Calculated properties

Task: estimate the HSE06 result for CaSe3 in Pc (on the lattice of BaSe3) (remark: doubtful: it relaxed to a cell whose proportions differ from the given one's by over 8%).
Answer: computed bandgap 1.64 eV

Task: estimate the r2SCAN result for BeZnS<sub>2</sub> in I-42d.
Answer: computed bandgap 3.56 eV